At the r²SCAN+rVV10 level, Fm-3m CaO(100) on F-43m BN(100), fit 2 shows a W_sep of 1.60 J/m², a shortest interatomic distance across the interface of 1.43 angstrom and a potential step due to the interface dipole of -2.80 eV.

According to r²SCAN+rVV10, Fm-3m RbBr(100) on Ama2 Sr2SnS4(010) has a W_sep of 0.309 J/m², a shortest interatomic distance across the interface of 2.98 angstrom and a potential step due to the interface dipole of -0.134 eV.